DFT results

Task: estimate the HSE06 result for the Mg-Bi compound Mg2Bi (space group #139).
Answer: calculated E_gap 0.00 eV

Q: What does r2SCAN give for the lithium copper magnesium oxide LiCuMg2O4 (space group #15)?
A: The calculated E_gap is 0.66 eV.

Q: What does GW (G0W0@r2SCAN) give for Mg2SnGeP4 (space group I-4)?
A: The calculated E_gap is 2.47 eV.

Q: What does r2SCAN+rVV10 give for the potassium holmium yttrium telluride K2HoYTe4 (space group #10) (remark: 4f levels left out)?
A: The calculated E_gap is 1.58 eV.

Task: estimate the rMS-RPBEl result for the Y-Pb compound Y2Pb (space group #129) (on the lattice of Y2Sb).
Answer: calculated E_gap 0.00 eV

Q: What does PBEsol give for the neptunium rhodium silicide NpRh2Si2 (space group #139)?
A: The calculated E_gap is 0.00 eV.

Experimentally, GaN (cubic) has a band gap of 3.28 eV (direct, extrapolated to 0 K).
Task: estimate the MN12-SX result for rock-salt gallium(III) nitride (space group #225).
Answer: calculated E_gap 2.08 eV

Q: What does OFR2 give for the Sr-Mg-Ag-Sn compound SrMgAgSn2 (space group #119) (-1.5% uniaxial strain along [001])?
A: The calculated E_gap is 0.00 eV.

Task: estimate the HSE06 result for K3SbSeS3 (space group #161).
Answer: calculated E_gap 3.13 eV

Task: estimate the HSE06 result for YInSTe (space group #160).
Answer: calculated E_gap 1.48 eV

Task: estimate the HSE06 result for the strontium zinc silicide Sr2ZnSi (space group #38).
Answer: calculated E_gap 0.00 eV

Q: What does HSE06 give for C9H12BNO4 (space group #4)?
A: The calculated E_gap is 4.75 eV.

Task: estimate the HSE06 result for Li6O2Te (space group P-31m).
Answer: calculated E_gap 3.61 eV

Q: What does GW (G0W0@r2SCAN) give for clinobarylite (BaBe2Si2O7) (start: r²SCAN)?
A: The calculated E_gap is 9.10 eV.

Task: estimate the HSE06 result for Li2UO4 (space group Cmmm).
Answer: calculated E_gap 3.94 eV

Q: What does MN15-L give for the Mn-Ga-Sn compound MnGaSn (space group #139) (spins alternating (110) planes)?
A: The calculated E_gap is 0.00 eV.

Q: What does r2SCAN give for the lithium beryllium zirconium fluoride Li6BeZrF12 (space group #141)?
A: The calculated E_gap is 7.14 eV.

Experimentally, Mg3As2 (Ia-3) has a band gap of 2.6 eV (cubic).
Q: What does r2SCAN give for Mg3As2 (magnesium arsenide) (space group #206)?
A: The calculated E_gap is 1.86 eV.

In experiments on InSb (F-43m), the band gap is 0.18 eV (sphalerite, at Γ).
Q: What does AM05 give for InSb (indium(III) antimonide)?
A: The calculated E_gap is 0.00 eV.

Q: What does r2SCAN+rVV10 give for the strontium cadmium arsenide SrCd2As2 (space group #164)?
A: The calculated E_gap is 0.69 eV.

Task: estimate the r2SCAN result for the Ti-Ta-Pt compound TiTaPt2 (space group #123).
Answer: calculated E_gap 0.00 eV

Task: estimate the TASK result for Cd2SnSiAs4 (space group #82).
Answer: calculated E_gap 1.04 eV

Task: estimate the HSE06 result for the cobalt tin sulfide Co2Sn3S3 (space group #148).
Answer: calculated E_gap 0.98 eV

Task: estimate the HSE06 result for the yttrium iridium silicide YIr3Si7 (space group #167).
Answer: calculated E_gap 0.21 eV